Calculated properties

Crystal	Space group	Case	Method	Electron band mass [m_0]
rhombohedral K₃Sm₃ThSe₈	R3̄m	-	r²SCAN+rVV10	0.71
monoclinic Ag₃LaGa₂O₆	C2/m	-1% [100] uniaxial strain	HSE06	0.40